Simulation summary

We ran r2SCAN+U+rVV10 on V3OF11 in P21 and found that its electron mass within layers is 16 m_e, its electron density of states mass is 15 m_e, its effective density of conduction states at 300 K is 1.4e+21 per cm³, its distance to the next conduction band of its spin is 0.00 eV, its distance to the conduction bottom of the other spin is 0.01 eV and its hole mass is 12 m_e.